First-principles data

PET-OMat-S (machine-learned potential) predicts that TaNbSn in I4mm has a unit cell volume of 116.0 Å³ and a number of formula units Z of 2.
LDA gives SrPt2B2C in I4/mmm a unit cell volume (Z = 2) of 156.8 Å³.
r2SCAN+rVV10 predicts that YRhOsS5 in C2/m has a unit cell volume of 2725 Å³ and a number of atoms in the cell of 160.
r2SCAN+rVV10 predicts that Rb2AuTaS4 in C2 has a unit cell volume (16 atoms) of 454.7 Å³.
r2SCAN+rVV10 gives Ta10CoIr in C2/m a unit cell volume (24 atoms) of 404.4 Å³ and a volume per atom of 16.85 Å³.
PET-OMat-S (machine-learned potential) predicts that Ni10InSn5 in Immm has a unit cell volume (Z = 2) of 462.2 Å³.
r²SCAN predicts that D1a MoNi4 has a unit cell volume (Z = 2) of 113.2 Å³.
r²SCAN gives NaBa2CoN2 in P42/mnm a unit cell volume (12 atoms) of 261.1 Å³.
PBEsol predicts that MnFeF6 in R-3 (remark: not the ground state) has a unit cell volume (hexagonal axes) of 328.6 Å³ and a number of atoms in the cell of 24.
r2SCAN+rVV10 predicts that ordered InSb0.75As0.25 in I-42m has a unit cell volume (16 atoms) of 527.0 Å³.
PBEsol gives Ag8Si in I4/mmm a unit cell volume of 294.4 Å³ and a number of atoms in the cell of 18.
PBEsol predicts that KLaHf2O6 in Amm2 has a unit cell volume (20 atoms) of 275.2 Å³.
PBEsol gives Cd2MgZn3O6 in Cm a unit cell volume of 314.1 Å³ and a number of formula units Z of 2.
MEAM (force field) predicts that PtNi3 in C2/c has a unit cell volume (16 atoms) of 192.9 Å³.
PET-OMAD-S (machine-learned potential) predicts that Cd2Hg2SeTe3 in Fmm2 has a unit cell volume of 1052 Å³ and a number of formula units Z of 4.
HSE03 gives Sc5Co4In in P4/mmm (remark: doubtful) a unit cell volume of 177.6 Å³ and a number of formula units Z of 1.